First-principles data

PbCdPF (P4/nmm) by r2SCAN+rVV10+SOC -> unit cell volume 158.7 Å³, number of atoms in the cell 8
Au2CaSn2 (P4/nmm, #129) by r²SCAN -> unit cell volume (10 atoms) 242.6 Å³
CaSeSrTe (R3m, #160) by r2SCAN+rVV10 -> unit cell volume (hexagonal axes) 373.6 Å³, number of formula units Z 3
Li18Cd11Sn9SbHS39 (P1) by r²SCAN -> unit cell volume 1825 Å³, number of atoms in the cell 79, volume per atom 23.10 Å³
Sr2Ni4MgZn5 (Cmmm) by GGA-PBEsol -> unit cell volume 398.5 Å³, number of formula units Z 2
hafnium(III) nitride (P6_3/mmc, #194) by GGA-PBEsol -> unit cell volume 45.54 Å³, number of atoms in the cell 4, volume per atom 11.39 Å³
BaBiCsO6W (F-43m, #216) by r²SCAN -> unit cell volume (40 atoms) 633.6 Å³
HfMo3N6Nb2 (P312, #149) by GGA-PBEsol -> unit cell volume 124.2 Å³, number of atoms in the cell 12, volume per atom 10.35 Å³
BiNi2Sc5 (I4/mcm, #140) by r²SCAN -> unit cell volume 662.4 Å³, number of atoms in the cell 32
BiInS3 (Cmc2_1, #36) by r2SCAN+rVV10 -> unit cell volume (Z = 4) 502.4 Å³
CsKO2Zn (I4mm, #107) by r2SCAN+D3(BJ) -> unit cell volume (10 atoms) 233.4 Å³
B2 AgMg by r²SCAN -> unit cell volume (Z = 1) 35.94 Å³
In3PAs2 (I-4m2) by GFN1-xTB (tight binding) -> unit cell volume (Z = 2) 330.3 Å³
CsH2K4RbTe2 (I4/mmm, #139) by GGA-PBEsol -> unit cell volume (20 atoms) 645.3 Å³
CdFePt2 (P4/mmm, #123) by r²SCAN -> unit cell volume (Z = 1) 62.08 Å³, volume per atom 15.52 Å³
Al2LuMg3N3O3 (C2/m, #12) by SevenNet-0 (machine-learned potential) -> unit cell volume 244.1 Å³, number of formula units Z 2
Mo2As2P (Cm) by GGA-PBEsol -> unit cell volume (Z = 4) 332.5 Å³, volume per atom 16.63 Å³
AuCu5Ge2Mg8 (C2/m, #12) by PET-OMat-S (machine-learned potential) -> unit cell volume 533.2 Å³, number of formula units Z 2, volume per atom 16.66 Å³
C2SiTa (R-3m, #166) by PET-MAD-S 1.6 (machine-learned potential) -> unit cell volume (hexagonal axes) 118.1 Å³, number of formula units Z 3
Br4I2Rb2V (C2/m, #12) by r²SCAN -> unit cell volume (18 atoms) 639.7 Å³, volume per atom 35.54 Å³
Si3V2Zn (C2, #5) by r²SCAN -> unit cell volume (12 atoms) 155.6 Å³, volume per atom 12.97 Å³
Ge2SmTh (Cmcm, #63) by GGA-PBEsol -> unit cell volume (16 atoms) 407.2 Å³
AlMo3Nb2 (P2/m, #10) by GGA-PBEsol -> unit cell volume (6 atoms) 95.33 Å³, volume per atom 15.89 Å³
AlInS2Se (Cmc2_1, #36) by rev-vdW-DF2 -> unit cell volume (20 atoms) 471.0 Å³
Ba3HfNb4O15 (P4bm) by r²SCAN -> unit cell volume (Z = 2) 650.4 Å³
CoNi2Si (P2_1/m, #11) by r²SCAN -> unit cell volume (Z = 2) 84.96 Å³, volume per atom 10.62 Å³
ordered Sn0.75Si0.25O2 (P2/m, #10) by rigid-ion Morse (force field) -> unit cell volume 132.3 Å³, number of atoms in the cell 12
HgCrO4 (Cmcm) by r²SCAN -> unit cell volume (Z = 4) 359.8 Å³
Al4La3O12Y (Im-3m, #229) by GGA-PBEsol -> unit cell volume (Z = 2) 421.3 Å³
Sc5Ge3 (P63/mcm) by HISS -> unit cell volume 319.1 Å³, number of formula units Z 2
AlAsIn3N3 (Pm, #6) by GGA-PBEsol -> unit cell volume 137.8 Å³, number of atoms in the cell 8
LuPd2Sb (Fm-3m, #225) by r²SCAN -> unit cell volume 300.0 Å³, number of formula units Z 4, volume per atom 18.75 Å³